Computed values

## SnI$_2$F$_2$ (#12)
HSE06 results
calculated direct band gap: 1.99 eV

## TlPdCl$_3$ (#63)
HSE06 results
enthalpy of formation: -0.77 eV per atom

## tetragonal CsAuBr2Cl (I4/mmm)
r2SCAN+rVV10 with independent particles and HSE06's gap, where absorption reaches 1 per μm results
remark: by direct transitions alone, 0.04 eV above the indirect gap
optical absorption edge taken at α = 1 μm⁻¹: 0.80 eV

## Na$_2$HfF$_6$ (#14)
HSE06 results
calculated direct band gap: 9.48 eV

## YTeSe (Cmcm)
r2SCAN+rVV10 results
lowest principal plasma energy: 0.30 eV
flat-surface solar absorptance: 61 %
−ε′/ε″ (633 nm): 0.00
R(633 nm): 39 %
visible light transmission (VLT) at 10 nm film thickness: 81 %
reflectance difference between polarizations at 633 nm: 38 points

## CuMgAsSe4 (I-4)
HSE06 results
calculated band gap: 1.39 eV

## ZnO (F-43m), +1.2% biaxial strain in the (001) plane
PBE+D3 results
frequency of the lowest Γ-point optical mode (negative values denote imaginary frequencies): 386.8 cm^-1

## NbMo2Al (P4/mmm)
LDA results
V/N: 15.5 A^3/atom